{"compound": "VRe4N3", "space_group": "P63/mmc", "method": "r2SCAN", "volume of the conventional unit cell (16 atoms) [Å³]": 172.3}
{"compound": "rhombohedral La6YLuO12", "space_group": "R-3", "method": "PBE", "unit-cell volume (hexagonal axes) [Å³]": 1049, "number of atoms in the cell": 60}
{"compound": "triclinic Na2Mo3Te4", "space_group": "P-1", "method": "r2SCAN", "unit cell volume (18 atoms) [Å³]": 466.2}
{"compound": "monoclinic Hf3ZrSe6Te2", "space_group": "P2/m", "method": "vdW-DF-C09", "conventional cell volume [Å³]": 309.4, "number of formula units Z": 1}
{"compound": "CaC2-type yttrium dicarbide", "method": "PBEsol", "cell volume [Å³]": 80.22, "number of formula units Z": 2, "volume per atom [Å³]": 13.37}
{"compound": "trigonal silicon disulfide (SiS2)", "space_group": "P3221", "method": "PET-OMat-S (machine-learned potential)", "cell volume (9 atoms) [Å³]": 200.2}
{"compound": "orthorhombic K3NaNi2As4", "space_group": "Pmmn", "method": "r2SCAN+rVV10", "unit-cell volume [Å³]": 480.8, "number of formula units Z": 2}
{"compound": "monoclinic ordered Bi2S0.5Te2Se0.5", "space_group": "Cm", "method": "r2SCAN+D3(BJ)", "volume of the unit cell [Å³]": 650.4, "number of atoms in the cell": 20, "volume per atom [Å³]": 32.52}
{"compound": "tetragonal TiIr", "space_group": "P4/mmm", "method": "PBEsol", "cell volume V [Å³]": 29.19, "number of atoms in the cell": 2, "volume per atom [Å³]": 14.59}
{"compound": "LaCuSi3", "space_group": "I4mm", "method": "PBEsol", "conventional cell volume [Å³]": 172.5, "number of atoms in the cell": 10, "volume per atom [Å³]": 17.25}
{"compound": "triclinic MgGaInSe2STe", "space_group": "P1", "method": "r2SCAN", "volume of the unit cell [Å³]": 195.5, "number of formula units Z": 1}
{"compound": "hexagonal Ti4ZnAlN2", "space_group": "P-6m2", "method": "HSE06", "unit cell volume [Å³]": 103.3, "number of atoms in the cell": 8}
{"compound": "tetragonal HfNbGe2", "space_group": "P4/mmm", "method": "optB86b-vdW", "unit cell volume [Å³]": 75.87, "number of atoms in the cell": 4}
{"compound": "orthorhombic MoIrCo2", "space_group": "Ama2", "method": "r2SCAN", "cell volume V [Å³]": 203.0, "number of atoms in the cell": 16, "volume per atom [Å³]": 12.69}
{"compound": "orthorhombic GeZnSSe", "space_group": "Pmm2", "method": "PET-MAD-S 1.6 (machine-learned potential)", "volume of the unit cell (4 atoms) [Å³]": 84.07}
{"compound": "monoclinic SnPbGe3Si3", "space_group": "Pm", "method": "PBEsol", "volume of the unit cell [Å³]": 199.7, "number of atoms in the cell": 8}
{"compound": "KPt2S3", "space_group": "R-3m", "method": "r2SCAN", "unit cell volume (hexagonal axes) [Å³]": 835.6, "number of formula units Z": 6}
{"compound": "rhombohedral CuAlNCl", "space_group": "R3m", "method": "PET-OMat-S (machine-learned potential)", "unit cell volume (hexagonal axes, 12 atoms) [Å³]": 198.7}
{"compound": "cubic TaW2", "space_group": "Fd-3m", "method": "PBEsol", "unit cell volume [Å³]": 408.8, "number of formula units Z": 8}
{"compound": "ZrOS", "space_group": "Pmmn", "method": "PBE", "cell volume [Å³]": 128.4, "number of formula units Z": 2, "volume per atom [Å³]": 21.40}
{"compound": "tetragonal ordered SrZr0.5Ti0.5O3", "space_group": "I4/m", "method": "SevenNet-l3i5 (machine-learned potential)", "volume of the unit cell [Å³]": 266.1, "number of atoms in the cell": 20, "volume per atom [Å³]": 13.31}
{"compound": "orthorhombic ZrNb2TaSi8", "space_group": "C222", "method": "r2SCAN", "unit cell volume (24 atoms) [Å³]": 360.5}
{"compound": "cubic LiMgPdHg", "space_group": "F-43m", "method": "PET-OMat-S (machine-learned potential)", "unit cell volume [Å³]": 278.4, "number of atoms in the cell": 16}
{"compound": "rhombohedral InLaS2", "space_group": "R-3m", "method": "OFR2", "unit cell volume (hexagonal axes, 12 atoms) [Å³]": 323.4, "volume per atom [Å³]": 26.95}